| formula | symmetry | system | functional | average volume per atom [Å3/atom] |
|---|---|---|---|---|
| tetragonal Ag3Hg2F7 | I4/mmm | at 16 GPa | DFT (PBEsol) | 12.9 |
| cubic La3GeN | Pm-3m | - | r2SCAN+rVV10 | 25.1 |